Within r²SCAN, Ag2Pt2La3Ge4 (Immm) is found to have a DOS at the Fermi level (SOC included) of 0.57 per eV per atom. NiSb3P6O24 (R3) was studied in r2SCAN+U, where its modulus of elasticity in shear equals 48.4 GPa, its Young modulus equals 119 GPa, its Poisson ratio equals 0.23, its mass density equals 3.76 g/cm³, its inverse volume compressibility equals 72.3 GPa and its Ranganathan–Ostoja-Starzewski anisotropy index equals 0.32. Within PBEsol+DMFT, NiPd3 (P6_3/mmc) is found to have a long-time d-shell moment in the paramagnet (maximum over sites) of 0.789 μB and a largest instantaneous d-electron local moment of 1.053 μB. Within HSE, TiGaCs2I6 (Immm) is found to have a maximum magnitude of the atomic-sphere moment μ(Ti) of 0.94 μB.